SnHfSe2Te2 (space group C2/m, monoclinic) was studied in PET-MAD-S 1.6 (machine-learned potential) (remark: doubtful: it relaxed to a cell whose proportions differ from the given one's by over 8%), where its unit cell volume (12 atoms) equals 368.2 Å³.
Ag2SbAlTe4 (space group I-4, tetragonal) was studied in PET-OMat-S (machine-learned potential), where its unit cell volume equals 556.2 Å³, its number of formula units Z equals 2 and its volume per atom equals 34.76 Å³.
Ca4AlSi3 (space group P-1) was studied in DFT (r2SCAN), where its unit cell volume equals 398.1 Å³, its number of atoms in the cell equals 16 and its volume per atom equals 24.88 Å³.
TiZrC2 (space group R-3m, rhombohedral) was studied in DFT-PBEsol, where its unit cell volume (hexagonal axes) equals 135.9 Å³ and its number of formula units Z equals 3.
Within DFT (r2SCAN), Cu16PtTi20P24Te8 (space group P-3m1, trigonal) is found to have a unit cell volume (69 atoms) of 1154 Å³.
Within DFT (r2SCAN), W2ScCuO8 (space group C2/c, monoclinic) is found to have a unit cell volume of 545.8 Å³, a number of atoms in the cell of 48 and a volume per atom of 11.37 Å³.
Within DFT (r2SCAN), Zr2ScN (space group Cmmm, orthorhombic) is found to have a unit cell volume of 146.2 Å³ and a number of formula units Z of 2.
Al8C2S7O (space group Cm, monoclinic) was studied in hybrid DFT (HSE06), where its unit cell volume (36 atoms) equals 670.3 Å³.
Bi2SbS3 (space group P-3m1, trigonal) was studied in PET-OMat-S (machine-learned potential), where its unit cell volume equals 148.1 Å³ and its number of formula units Z equals 1.
Within DFT (r2SCAN), CaPd6Ga12 (space group R-3m) is found to have a unit cell volume (hexagonal axes, Z = 3) of 971.3 Å³.
α-cristobalite SiO2 (space group P43212) was studied in DFT (r2SCAN), where its unit cell volume equals 172.0 Å³ and its number of formula units Z equals 4.
MoTiN (space group Imma, orthorhombic) was studied in SevenNet-l3i5 (machine-learned potential), where its unit cell volume (Z = 4) equals 145.8 Å³.
LiMnP (space group P42/mmc) was studied in r2SCAN+rVV10, where its unit cell volume equals 94.38 Å³ and its number of atoms in the cell equals 6.
Within vdW-DF-cx, SiTe2 (space group P-3m1, trigonal) is found to have a unit cell volume of 80.37 Å³ and a number of formula units Z of 1.
ordered Au2I2.5Br0.5 (space group P1, triclinic) was studied in r2SCAN+rVV10, where its unit cell volume equals 337.7 Å³ and its number of atoms in the cell equals 10.
Within PET-OMat-S (machine-learned potential), AuPt (space group P4/mmm, tetragonal) is found to have a unit cell volume of 100.2 Å³ and a number of atoms in the cell of 6.
Within DFT (r2SCAN), CaNa2TeBr2 (space group Ibam, orthorhombic) is found to have a unit cell volume of 1392 Å³ and a number of atoms in the cell of 48.
BaSr4O5 (space group I4/mmm, tetragonal) was studied in r2SCAN+D4, where its unit cell volume equals 359.1 Å³ and its number of formula units Z equals 2.
Within PBE+U, Ni3CaSr2O6 (space group Fmmm, orthorhombic) is found to have a unit cell volume of 1352 Å³ and a number of atoms in the cell of 96.
Within r2SCAN+rVV10, La3CrSbN3 (space group P63/m) is found to have a unit cell volume of 328.6 Å³ and a number of atoms in the cell of 16.
Within Stillinger-Weber (force field), Cd8S7Se (space group P3m1, trigonal) is found to have a unit cell volume of 402.8 Å³, a number of formula units Z of 1 and a volume per atom of 25.18 Å³.
HfEr2S5 (space group Pnma, orthorhombic) was studied in hybrid DFT (HSE06), where its unit cell volume (Z = 4) equals 631.7 Å³.
CaSi2B2O8 (space group P-1, triclinic) was studied in DFT (r2SCAN), where its unit cell volume (Z = 2) equals 216.6 Å³.
InCuEr (space group P-62m, hexagonal) was studied in DFT (r2SCAN), where its unit cell volume equals 182.8 Å³ and its number of formula units Z equals 3.
Co3Ge2 (space group P-6m2, hexagonal) was studied in DFT (r2SCAN) (remark: doubtful), where its unit cell volume (Z = 1) equals 63.93 Å³.
C6H6Br2 (space group P3221, trigonal) was studied in r2SCAN+rVV10, where its unit cell volume equals 532.6 Å³ and its number of formula units Z equals 3.
ZnCd2S2Se (space group Imm2, orthorhombic) was studied in Stillinger-Weber (force field), where its unit cell volume (12 atoms) equals 289.4 Å³.
Within EAM (force field), Fe3Pt2Ni (space group C2/m) is found to have a unit cell volume (Z = 2) of 144.6 Å³.
Hf2O9As2 (space group C2/m, monoclinic) was studied in DFT (r2SCAN), where its unit cell volume equals 729.0 Å³ and its number of formula units Z equals 4.
Within hybrid DFT (HSE06), SnCaTl2Te4 (space group I-42m, tetragonal) is found to have a unit cell volume of 559.7 Å³ and a number of atoms in the cell of 16.
NiAs-type CrSb was studied in SevenNet-l3i5 (machine-learned potential), where its unit cell volume (Z = 2) equals 81.94 Å³ and its volume per atom equals 20.49 Å³.
Within PET-MAD-S 1.6 (machine-learned potential), In3PAs2 (space group I-4m2, tetragonal) is found to have a unit cell volume (Z = 2) of 329.9 Å³.